anti-CdCl2-type Cs2O
functional: r²SCAN
volume of the conventional unit cell (hexagonal axes, Z = 3): 307.9 Å³

BaVN3 (Cmcm)
functional: BEEF-vdW
volume of the conventional unit cell (Z = 4): 320.7 Å³
volume per atom: 16.03 Å³

Co3CuAl6 (P3m1)
functional: MACE-MPA-0 (machine-learned potential)
volume of the conventional unit cell: 139.1 Å³
number of atoms in the cell: 10

Pd7Hg (Fm-3m)
functional: PBEsol
volume of the conventional unit cell: 484.2 Å³
number of formula units Z: 4
volume per atom: 15.13 Å³

B5Al3N4As4 (R3m)
functional: PET-OMAD-S (machine-learned potential)
volume of the conventional unit cell (hexagonal axes): 564.0 Å³
number of formula units Z: 3

Ti2N2IBr (Pmm2)
functional: r²SCAN
volume of the conventional unit cell: 121.8 Å³
number of formula units Z: 1
volume per atom: 20.30 Å³

ZrPtGe2 (Pmn21)
functional: PET-MAD-S 1.6 (machine-learned potential)
volume of the conventional unit cell (Z = 2): 143.9 Å³

SrAlSiH (P3m1)
functional: rev-vdW-DF2
volume of the conventional unit cell: 75.63 Å³
number of atoms in the cell: 4
volume per atom: 18.91 Å³

Heusler LiPd2Ga
functional: PBEsol
volume of the conventional unit cell: 212.6 Å³
number of atoms in the cell: 16

SrPbZr2O6 (P4mm)
functional: PBE
volume of the conventional unit cell (Z = 1): 148.2 Å³

CuZn2GaTe4 (I-42m)
functional: r2SCANh
volume of the conventional unit cell: 446.1 Å³
number of formula units Z: 2

wurtzite InAs (P63mc)
functional: LDA
volume of the conventional unit cell (Z = 2): 109.0 Å³

GaN
functional: r²SCAN
volume of the conventional unit cell: 45.44 Å³
number of formula units Z: 2
volume per atom: 11.36 Å³

CaGdCuSe2S (Cmcm)
functional: r²SCAN
volume of the conventional unit cell: 538.1 Å³
number of formula units Z: 4

LiNbRhIn (F-43m)
functional: HSE06
volume of the conventional unit cell: 248.0 Å³
number of formula units Z: 4
volume per atom: 15.50 Å³

Mn2ZnN (Cmcm)
functional: r²SCAN
volume of the conventional unit cell (Z = 4): 187.8 Å³
volume per atom: 11.74 Å³

Pd2AsTe (P21/c)
functional: r²SCAN
volume of the conventional unit cell: 314.9 Å³
number of atoms in the cell: 16

orthorhombic LaTaO4
functional: PET-OMAD-S (machine-learned potential)
volume of the conventional unit cell: 338.4 Å³
number of atoms in the cell: 24

KCeHgCl6 (P-31c)
functional: r2SCAN+rVV10
volume of the conventional unit cell (18 atoms): 559.8 Å³

ZrTiO4 (P-4m2)
functional: PBEsol
volume of the conventional unit cell (6 atoms): 62.20 Å³

GaAlAsSb (R3m)
functional: LDA
volume of the conventional unit cell (hexagonal axes): 303.0 Å³
number of formula units Z: 3

SrZnAsF (P4/nmm)
functional: PET-OMAD-S (machine-learned potential)
volume of the conventional unit cell: 149.2 Å³
number of formula units Z: 2
volume per atom: 18.65 Å³

Cu2HgSnS2Te2 (C2)
functional: HSE06
volume of the conventional unit cell: 411.4 Å³
number of formula units Z: 2

Cu6InO8 (Fm-3m)
functional: r²SCAN
volume of the conventional unit cell: 766.2 Å³
number of atoms in the cell: 60

RbAgH2I4 (I222)
functional: vdW-DF3-opt2
volume of the conventional unit cell: 527.3 Å³
number of formula units Z: 2

ScSi2 (Fm-3m)
functional: LDA
volume of the conventional unit cell: 226.6 Å³
number of atoms in the cell: 12

PdSeS (P21/c)
functional: r2SCAN+rVV10
volume of the conventional unit cell: 246.6 Å³
number of formula units Z: 4

LiSbS2 (Pmmm)
functional: PBEsol
volume of the conventional unit cell (4 atoms): 87.89 Å³

InUI6 (R-3)
functional: r2SCAN+U
volume of the conventional unit cell (hexagonal axes, 24 atoms): 1013 Å³

TiRh2Pt (P4/mmm)
functional: r²SCAN
volume of the conventional unit cell: 57.00 Å³
number of atoms in the cell: 4

Sn5S4Se (I4/m)
functional: r²SCAN
volume of the conventional unit cell (20 atoms): 503.3 Å³
volume per atom: 25.17 Å³

Gd2US5 (Pnma)
functional: r²SCAN
volume of the conventional unit cell (32 atoms): 702.1 Å³